La3Al [Pm-3m, #221] by AM05 -> unit cell volume 117.4 Å³, number of atoms in the cell 4
MnCo3Ni [R3m, #160] by MEAM (force field) -> unit cell volume (hexagonal axes, 15 atoms) 168.7 Å³